DFT results

Sr2Pt2Ga (Immm) by r²SCAN (remark: metallic, and in good metals electrons carry most of the heat) → ratio of bulk to shear moduli (K/G) 2.15, compressional wave velocity 3.56 km s⁻¹, transverse sound velocity 1.90 km s⁻¹, mean sound velocity vm 2.13 km s⁻¹, Debye temp. 220 K, minimum lattice thermal conductivity 0.50 W/m-K
Sr2Pt(OH)8 (P2_1/c, no. 14), self-trapped hole (STH) by r²SCAN → E_trap 0.81 eV, level position above the VBM 1.70 eV, structural distortion energy ΔE_dist 0.89 eV
U-Rh-Ga compound URhGa5 (P4/mmm, no. 123), (100) surface, URhGa2 termination above 3 Ga and, on the other side, 3 Ga termination above URhGa2 by r²SCAN → surface energy γ̄ (mean of top and bottom surfaces) 1.40 J/m^2, mean direction-averaged surface stress (tensile positive) 1.3 N/m
Zr3PTe3 (P21/m) by r²SCAN+rVV10 → elastic stiffness constant C44 35.9 GPa, elastic stiffness constant C55 31.5 GPa, elastic stiffness constant C66 53.3 GPa, elastic stiffness constant C15 -0.5 GPa, elastic stiffness constant C25 -3.1 GPa, elastic stiffness constant C35 -2.2 GPa
bixbyite Ti2O3, u: 7.0, double counting: following, bands: pbesol, kelvin: 600 by PBEsol+DMFT at 600 K with U = 7 eV → minimum of the magnetic-ion character at the VBM and at the CBM (DMFT, 0 if gapless or if the gap is set by a wide band) 90 %
skutterudite Co2Sn3Se3 by r²SCAN → ρ_calc 7.11 g cm⁻³, energy above the convex hull of competing phases 1 meV/atom, energy of cohesion 3.67 eV atom⁻¹
SbO2F (Cc) by r²SCAN → density of states effective mass for electrons 0.48 m_e, 300 K effective density of conduction-band states NC 8.4e+18 per cm³, valence-band hole effective mass 6.3 m_e, effective hole mass for density of states calculations 8.6 m_e, effective density of states at the valence band edge at 300 K 6.3e+20 per cm³, energy separation between the two highest valence bands 0.00 eV
Re (10-10) [P6_3/mmc]/Ca2Si (001) [Pnma] by r²SCAN+rVV10 (remark: this method failed a lab check: work of separation) → work of separation per unit area 2.51 J/m^2
tantalum molybdenum oxide (Ta2Mo2O11) (R-3m, no. 166) by r²SCAN+rVV10 → ratio of bulk to shear moduli (K/G) 1.91, compressional wave velocity 4.19 km s⁻¹, transverse sound velocity 2.33 km s⁻¹, mean sound velocity vm 2.59 km s⁻¹, Debye temp. 311 K, minimum lattice thermal conductivity 0.80 W/m-K
yttrium indium telluride (YInTe2) (Pmmn, no. 59) by r²SCAN+rVV10 → E_hull 61 meV/atom, energy of cohesion 4.10 eV atom⁻¹, ρ_calc 5.78 g cm⁻³, ΔEf with SOC -1.092 eV atom⁻¹
Hf4C3P (R-3m, no. 166) by r²SCAN → average Bader charge of Hf 2.00 e, average Bader charge of C -2.13 e, average Bader charge of P -1.58 e
lanthanum iridium silicide (LaIr2Si) (Cmcm, no. 63) by r²SCAN → bulk elastic modulus 170 GPa
Ni-Pt compound NiPt3 (P6_3/mmc, no. 194), (10-11) surface, NiPt termination above 2 Pt by r²SCAN → site-projected magnetic moment of the outermost Ni atoms 1.15 Bohr magnetons
delafossite PdCoO2 (R-3m) by optPBE-vdW → DOS near EF (about ±0.4 eV) 0.283 states/eV per atom
ZnIn2SnO6 (R3) by r²SCAN → rms vibrational amplitude of zinc along a single axis at T = 0 K 0.043 Å, rms vibrational amplitude of indium along a single axis at T = 0 K 0.033 Å, rms vibrational amplitude of tin along a single axis at T = 0 K 0.030 Å, rms vibrational amplitude of oxygen along a single axis at T = 0 K 0.054 Å
tin niobium molybdenum oxide (SnNbMoO6) (P4_2nm, no. 102), T = 300 K by r²SCAN+U → lattice contribution to the thermal conductivity along a within one grain of size 100 nm 11 W/m-K, b-axis κph within one 100 nm crystallite 11 W/m-K, c-axis κph within one 100 nm crystallite 11 W/m-K
Mn(SO4)Cl (C2/c, no. 15) by r²SCAN+U → atomic volume 14.2 Å^3/atom
Zn8BS9 (Cm), close pair by r²SCAN+D3(BJ) (remark: doubtful) → pair interaction energy E_int (negative values indicate attraction) -0.968 eV
La3GaO6 (Cmc21) by r²SCAN → electron–LO-phonon coupling constant αe 2.38, polaronic binding energy of a conduction electron 149 meV, polaronic electron mass 1.1 m_e, mean LO phonon frequency ωLO 61 meV
chalcopyrite MgSiP2 (I-42d) by PBEsol+D3(BJ) → hole eff. mass (directional harmonic avg.) 0.342 m_e
barium silver tin sulfide (BaAg2SnS4) (I222, no. 23) by HSE06 + spin-orbit coupling → undoped Seebeck coefficient at 900 K -139 uV/K
TaWS3Se (Cm, no. 8) by r²SCAN+D3(BJ) → cell length a 12.52 Å, cell length b 3.282 Å, c 5.691 Å, ρ_calc 7.759 g cm⁻³, average nearest-neighbour interatomic distance 2.442 Å, conventional unit cell angle β 98.77 deg
tantalum boride (Ta3B2) (P4/mbm, no. 127) by r²SCAN → unscreened plasma energy ħω_pl 4.8 eV, r.m.s. band velocity at the Fermi level 0.66 ×10⁶ m/s, density of states at the Fermi level for both spins 0.25 per eV per atom, dimensionless electron–phonon coupling (EPC) strength λ 0.21, transport electron-phonon coupling constant 0.21, phonon energy at which the cumulative transport electron-phonon coupling reaches half its total 22 meV
zinc zirconium nitride (ZnZr8N4) (I4/m, no. 87) by r²SCAN → zinc 3d density of states at the Fermi energy per eV per zinc atom 0.017, zirconium 4d density of states at the Fermi energy per eV per zirconium atom 0.81, nitrogen 2p density of states at the Fermi energy per eV per nitrogen atom 0.11
R-3m Bi2GeTe4(0001) on I41/amd GdVO4(100) by r²SCAN+rVV10 with HSE06 band edges (remark: 4f levels left out) → valence band lineup (Bi2GeTe4 measured from GdVO4) 3.51 eV, conduction band lineup (Bi2GeTe4 measured from GdVO4) -0.605 eV
HfP2S8 (P-4n2, no. 118) by r²SCAN+rVV10 → calculated E_gap 1.84 eV
Hf-V-Rh compound HfV6Rh (P2_1/m, no. 11) by r²SCAN → ρ_calc 8.34 g cm⁻³, energy above the convex hull of competing phases 31 meV/atom, energy of cohesion 5.20 eV atom⁻¹, density of states at the Fermi level 1.05 per eV per atom
HoAs (100) [Fm-3m]/CdSe (100) [F-43m] by r²SCAN+rVV10 (remark: this method failed a lab check: work of separation) → work of separation per unit area 0.63 J/m^2
Ti2CoRhSb2 (Pm) by r²SCAN shifted to the HSE06 gap → long-wavelength index of refraction 4.15, high-frequency relative permittivity 17.2, refractive index at 589 nm 6.35, optical birefringence (λ → ∞) 0.035, optical anisotropy Δn (589 nm) 0.066, photon energy at which the direct absorption coefficient reaches 1 μm⁻¹ 1.78 eV
zinc molybdenum oxide (Zn3Mo2O9) (P2_1/m, no. 11), p-type transport by HSE06 + spin-orbit coupling → S at carrier concentration 1e+18 cm⁻³ and T = 900 K 730 uV/K, S at carrier concentration 1e+19 cm⁻³ and T = 900 K 532 uV/K, S at carrier concentration 1e+20 cm⁻³ and T = 900 K 334 uV/K, S at carrier concentration 1e+21 cm⁻³ and T = 900 K 138 uV/K
MgPtGa4 (Cmcm) by the Boltzmann equation for a metal (r²SCAN, scaled by Ziman's formula, with PBEsol's spin-orbit correction) → Ziman resistivity ρe-ph at T = 77 K 7.35 μΩ·cm
niobium sulfide (Nb3S5) (P1, no. 1), n-type conduction by HSE06 + spin-orbit coupling → peak τ-scaled power factor σS²/τ at 300 K 2.9 ×10¹⁰ W/(m K² s), peak τ-scaled power factor σS²/τ at 600 K 1.2 ×10¹⁰ W/(m K² s), peak τ-scaled power factor σS²/τ at 900 K 0.051 ×10¹⁰ W/(m K² s)